Simulation summary

Compound; Symmetry; Case; Functional; Remark; Result
AgCd2AlSe4; I-42m; -; LDA; without LO-TO splitting; highest zone-center phonon 358 cm-1
Rh₃Bi₁₂Cl₂; Fddd, orthorhombic; -; r2SCAN+rVV10; -; volume 28.0 Å³/atom
cubic ZnS(110)/tetragonal Ga₂AsP(100) [zincblende (110)] junction, lattice match 3; -; -; r2SCAN+rVV10 with dielectric-dependent hybrid r2SCAN band edges; this method missed its lab check; "valence offset (film less substrate) -1.69 eV; conduction offset (film less substrate) 0.43 eV"
glassy Zr–Al–O (18.2 at.% Zr, 18.2 at.% Al and 63.6 at.% O); -; oxygen-site hydrogen, site-averaged; HSE06; "this method missed its lab check; a learned potential made the glass; only 2 of 6 sites gave a value"; "vertical level above valence band (charge -1 to 0) 3.14 eV; vertical level below conduction band (charge -1 to 0) 2.12 eV"
Ba₂GaSbAs; P2₁/m, monoclinic; -; r2SCAN+rVV10; -; elastic constant (C46) -3.8 GPa
C₂₄H₂₀N₄; I4̄2m, tetragonal; -; r2SCAN+rVV10; -; "energy above hull 202 meV/atom; cohesive energy 5.20 eV/atom; density 1.38 g/cm³"
Ni2Pd3Cu; P4mm; double counting: following, bands: pbesol, kelvin: 600; PBEsol+DMFT at 600 K; -; magnetic ions' share of the states at the poorer edge of the gap by DMFT, taken as 0 if there is no gap or a wide band sets it 0.00 %
dehydroxylated pyrophyllite (Al2Si4O11); P-1; sheet, 2 layers; r2SCAN+D3(BJ); -; cleavage energy 0.26 J/m2
La₂(CN₂)NCl; Cmmm, orthorhombic; evaluated at temperature T = 600 K; r2SCAN; -; isochoric heat capacity 2.03 MJ/(m³ K)
LaIr2P2; P4/nmm; -; r2SCAN; -; "interband ε2 (3 eV) 12; interband ε2 (5 eV) 9.9"
HgBr₂ (mercuric bromide); Cmc2₁, orthorhombic; -; r2SCAN+rVV10; doubtful; hole mass (harmonic mean over directions) 1.316 m_e
O1-nickel dioxide; -; +1.6% [11̄00] uniaxial strain, lateral dimensions fixed; rVV10; doubtful: it relaxed to a cell whose proportions differ from the given one's by over 8%; lowest optical phonon at the zone centre (negative if imaginary) 460.4 cm⁻¹
GeAs2S5; P21/c; -; r2SCAN+rVV10; -; "density 3.21 g/cm³; energy above competing phases 23 meV/atom; cohesive energy 3.43 eV/atom"
HfCr₂Ga₄; I4/mmm, tetragonal; -; r2SCAN; -; resistivity times mean free path along worst axis 50.8 ×10⁻¹⁶ Ω m²
CdHg₂Zn₂Se₅; Imm2, orthorhombic; (1 0 0) slab, 4.2 Å thick; HSE06; -; surface electron affinity 3.63 eV
TlBa₂FeO₅; Cmc2₁, orthorhombic; -; r2SCAN+U; -; magnetic moment 0.00 μB/atom
glassy Ge₀.₃₂Sb₀.₃₈Se₀.₃; -; -; r2SCAN+rVV10; a learned potential made the glass; "density 5.418 g/cm³; Young's modulus 33.133 GPa; mean coordination 3.117; mean bond length 2.639 Å; formation energy -0.001 eV/atom"
scheelite-type yttrium orthovanadate; -; (0 0 1) slab; r2SCAN+rVV10; -; surface energy 1.04 J/m2
Hg₂NpBr₄; P1̄, triclinic; -; r2SCAN+U; -; "nearest neighbours (Hg–Hg) 2.81 Å; nearest neighbours (Hg–Br) 2.90 Å; nearest neighbours (Np–Br) 2.93 Å"
C₇H₇Br₂N; P2₁/c, monoclinic; -; r2SCAN+rVV10; -; "mean Bader charge (C) 0.14 e; mean Bader charge (H) 0.09 e; mean Bader charge (N) -1.29 e; mean Bader charge (Br) -0.18 e"
CmAuAl₄Ge₂; R3̄m, rhombohedral; -; r2SCAN; -; "sizes of spin moments (with spin-orbit coupling, Cm) 6.69 μB; net spin moment (with spin-orbit coupling) 7.04 μB per formula unit"
HgIn₄P₄S; R3m, rhombohedral; evaluated at temperature T = 600 K; r2SCAN+rVV10; -; "median speed (heat carriers along the best direction) 1.4 km/s; median lifetime (heat carriers along the best direction) 6.2 ps"
full-Heusler Co₂MnGa; -; gallium-site antimony, 1 of 8 replaced; r2SCAN; -; substitution energy 0.19 eV
SrTiSi₂O₇; Cmcm, orthorhombic; neutral oxygen-site vacancy, 4a site (0, 0, 0), O-rich conditions; r2SCAN; -; formation energy 5.16 eV